Computed values

Compound  Space group  Method  Remark  Result
Mg₄In₃Bi₂  P1̄, triclinic  r2SCAN+rVV10  -  nearest neighbours (Mg–Bi) 3.06 Å; nearest neighbours (Mg–In) 3.09 Å; nearest neighbours (In–In) 3.15 Å
CuMgInTe₃  Cm, monoclinic  r2SCAN+rVV10  without LO-TO splitting  top optical phonon 265 cm-1
TlNi2S3  R-3m  r²SCAN  -  theoretical band gap 0.63 eV
Zr₂WSi₆  C222, orthorhombic  SevenNet-0 (machine-learned potential)  -  bulk modulus 165 GPa